DFT results

Ra2AmNbO6 (space group Fm-3m) by r2SCAN => principal component of the electric field gradient at the oxygen site -0.94 ×10²¹ V/m², η of the EFG at O 0.64, absolute value of eQV_zz/h at the oxygen nucleus 0.584 MHz, highest O NQR frequency 0.164 MHz
Y4AsPTe2 (space group P2/m) by r2SCAN+rVV10 => principal component of the electric field gradient at the arsenic site 0.63 ×10²¹ V/m², η of the EFG at As 0.57, absolute value of eQV_zz/h at the arsenic nucleus 4.72 MHz, highest As NQR frequency 2.49 MHz, principal component of the electric field gradient at the phosphorus site 0.30 ×10²¹ V/m², η of the EFG at P 0.57
CsCdAsBr6 (space group P312) by r2SCAN+rVV10 => principal component of the electric field gradient at the cesium site -6.09 ×10²¹ V/m², η of the EFG at Cs 0.00, absolute value of eQV_zz/h at the cesium nucleus 0.505 MHz, highest Cs NQR frequency 0.108 MHz, principal component of the electric field gradient at the cadmium site 0.56 ×10²¹ V/m², η of the EFG at Cd 0.00
Y3In2Al2 (space group C2/m) by r2SCAN => principal component of the electric field gradient at the indium site 12.8 ×10²¹ V/m², η of the EFG at In 0.51, absolute value of eQV_zz/h at the indium nucleus 239 MHz, highest In NQR frequency 39.0 MHz, principal component of the electric field gradient at the aluminum site 1.63 ×10²¹ V/m², η of the EFG at Al 0.09
NaTl2AsF6 (space group Fm-3m) by r2SCAN => principal component of the electric field gradient at the sodium site 0.00 ×10²¹ V/m², principal component of the electric field gradient at the thallium site 0.00 ×10²¹ V/m², principal component of the electric field gradient at the arsenic site 0.00 ×10²¹ V/m², principal component of the electric field gradient at the fluorine site 6.73 ×10²¹ V/m², η of the EFG at F 0.00
Rh4PdPt4 (space group I4/mmm) by r2SCAN => principal component of the electric field gradient at the rhodium site 0.38 ×10²¹ V/m², η of the EFG at Pd 0.00
EuNi2P4 (space group Fddd) by r2SCAN => principal component of the electric field gradient at the europium site 6.53 ×10²¹ V/m², η of the EFG at Eu 0.77, absolute value of eQV_zz/h at the europium nucleus 143 MHz, highest Eu NQR frequency 39.2 MHz, principal component of the electric field gradient at the nickel site -1.89 ×10²¹ V/m², η of the EFG at Ni 0.43
RbCuThTe3 (space group Cmcm) by r2SCAN+rVV10 => principal component of the electric field gradient at the rubidium site -0.84 ×10²¹ V/m², η of the EFG at Rb 0.43, absolute value of eQV_zz/h at the rubidium nucleus 2.70 MHz, highest Rb NQR frequency 1.39 MHz, principal component of the electric field gradient at the copper site -0.27 ×10²¹ V/m², η of the EFG at Cu 0.44
Cs2NaInBr4 (space group P2/m) by r2SCAN+rVV10 => principal component of the electric field gradient at the sodium site 0.29 ×10²¹ V/m², η of the EFG at Na 0.25, absolute value of eQV_zz/h at the sodium nucleus 0.740 MHz, highest Na NQR frequency 0.374 MHz, principal component of the electric field gradient at the indium site 1.71 ×10²¹ V/m², η of the EFG at In 0.70
Cu13P2 (space group P-1) by r2SCAN => principal component of the electric field gradient at the phosphorus site 2.30 ×10²¹ V/m², η of the EFG at P 0.53
ZrZn7 (space group P4/mmm) by r2SCAN => principal component of the electric field gradient at the zirconium site 1.85 ×10²¹ V/m², η of the EFG at Zr 0.00, absolute value of eQV_zz/h at the zirconium nucleus 7.87 MHz, highest Zr NQR frequency 2.36 MHz
Cu3Si2 (space group R-3m) by r2SCAN => principal component of the electric field gradient at the silicon site -3.49 ×10²¹ V/m², η of the EFG at Si 0.00
Y2PtGa (space group P4/mmm) by r2SCAN => principal component of the electric field gradient at the yttrium site 0.80 ×10²¹ V/m², η of the EFG at Y 0.00, principal component of the electric field gradient at the gallium site 0.85 ×10²¹ V/m², η of the EFG at Ga 0.00, absolute value of eQV_zz/h at the gallium nucleus 3.51 MHz, highest Ga NQR frequency 1.75 MHz
CsRb2YCl6 (space group P21/c) by r2SCAN+rVV10 => principal component of the electric field gradient at the cesium site -5.72 ×10²¹ V/m², η of the EFG at Cs 0.98, absolute value of eQV_zz/h at the cesium nucleus 0.474 MHz, highest Cs NQR frequency 0.091 MHz, principal component of the electric field gradient at the rubidium site 3.09 ×10²¹ V/m², η of the EFG at Rb 0.50
Ti5Sb3 (space group P63/mcm) by r2SCAN => principal component of the electric field gradient at the antimony site 8.56 ×10²¹ V/m², η of the EFG at Sb 0.68, absolute value of eQV_zz/h at the antimony nucleus 112 MHz, highest Sb NQR frequency 31.4 MHz
FeCr2Se4 (space group C2/m) by r2SCAN => principal component of the electric field gradient at the iron site -14.3 ×10²¹ V/m², η of the EFG at Fe 0.16, principal component of the electric field gradient at the chromium site -0.91 ×10²¹ V/m², η of the EFG at Cr 0.08, absolute value of eQV_zz/h at the chromium nucleus 3.31 MHz, highest Cr NQR frequency 1.66 MHz